DFT results

Within TM, Sn2S3Se (P-1) (-3.6% biaxial strain in the (001) plane) is found to have a calculated E_gap of 0.58 eV.
MnS2 (P-3m1) was studied in PBEsol+SOC, where its net magnetic moment μ equals 0.98 μB/atom.
Within PET-OMat-S (machine-learned potential), CsNaMg2Bi2 (P4mm) is found to have a lowest zone-center optical phonon frequency (negative if imaginary) of 42.20 1/cm, an average κL at room temperature of 1.132 W m⁻¹ K⁻¹, a phonon thermal conductivity perpendicular to the c-axis at room temperature of 1.510 W m⁻¹ K⁻¹, a c-axis component of the lattice thermal conductivity tensor at room temperature of 0.374 W m⁻¹ K⁻¹ and a κl,avg (300 K, no isotope scattering) of 1.137 W m⁻¹ K⁻¹.
AgAl5S8 (F-43m) was studied in HSE06 hybrid DFT, where its mean atomic volume equals 18.5 Å³/atom.
LaSeCl (Pnma) (at 300 K) was studied in r²SCAN+rVV10, where its phononic part of the thermal conductivity for heat flow along the crystallographic a axis equals 2.6 W m⁻¹ K⁻¹, its lattice thermal conductivity κl in the b direction equals 2.5 W m⁻¹ K⁻¹ and its c-axis lattice thermal conductivity equals 2.3 W m⁻¹ K⁻¹.
Within rVV10, Hf6CoSe2 (P-62m) is found to have a N(E) within ~0.2 eV of EF of 0.566 states/eV per atom, a GH of 67.60 GPa, a Hill-averaged Young's modulus of 172.4 GPa, an elastic constant C11 of 204.3 GPa, an elastic constant C12 of 84.45 GPa and an elastic constant C13 of 91.20 GPa.
Y4Sb3Te (Pm-3m) was studied in r²SCAN+rVV10, where its total DOS at the Fermi energy calculated with SOC equals 0.24 per eV per atom.
Within SG4, SrMgPdSi2 (I-4m2) is found to have a mean atomic volume of 19.2 Å³/atom.
Within r²SCAN+U, ZnCoPdO4 (Imma) is found to have an E_hull of 53 meV atom⁻¹ and a ρ of 6.38 g cm⁻³.
Within r2SCAN meta-GGA, Sr2LaF8 (Immm) is found to have a n(La 5d) per atom summed over filled states of 0.9, a centre of gravity of the occupied La 5d states with respect to the top of the valence band of -2.15 eV, a n(La 4f) per atom summed over filled states of 0.2, a centre of gravity of the occupied La 4f states with respect to the top of the valence band of -1.28 eV, a n(F 2p) per atom summed over filled states of 5.6 and a centre of gravity of the occupied F 2p states with respect to the top of the valence band of -1.47 eV.
a F-43m BN(110)/P42/mnm GeO2(110) junction was studied in r²SCAN+rVV10 with HSE06 band edges, where its ΔEv (BN relative to GeO2) equals 2.35 eV and its ΔEc (BN relative to GeO2) equals 4.39 eV.
Pb2CdSnTe4 (Cmme) was studied in r2SCAN meta-GGA, where its N(E) within ~0.4 eV of EF equals 0.075 states/eV per atom and its relative energy E_rel (reference: I4/mmm ordering) equals -10.37 meV atom⁻¹.